Computed values

r2SCAN+rVV10 with HSE06 band edges run on alpha-PbO (space group P4/nmm), thallium substitutional on lead, in the growth regime where the defect forms most readily (remark: further charges may be stable) finished: formation energy (EF = Eg/2) = 0.11 eV
r2SCAN with HSE06 band edges run on M'-TaLuO4 (space group P2/c), titanium substitutional on tantalum, in the growth regime where the defect forms most readily finished: formation energy (EF = Eg/2) = -0.17 eV
r2SCAN+rVV10 with HSE06 band edges run on Cd3SeS2 (space group Fdd2), interstitial H, in the growth that favours it most (remark: further charges may be stable) finished: formation energy (EF = Eg/2) = 1.25 eV
r2SCAN with HSE06 band edges run on SnMg6O8 (space group Fm-3m), nitrogen substitutional on oxygen, lattice site 24e (0.24, 0, 0), growth environment where the defect forms most readily (remark: The perfect crystal gains by a distortion that a defect or a carrier set off in another calculation, so it is probably unstable at 0 K, and these numbers are for the undistorted form) finished: formation energy (EF = Eg/2) = 3.45 eV